intermetallic Y3NiAl4 (Im-3m) | LAK (remark: doubtful: it includes the strain energy of another functional's geometry) | enthalpy of mixing ΔH_mix from the Pm-3m end members YAl and NiAl: 321.0 meV per atom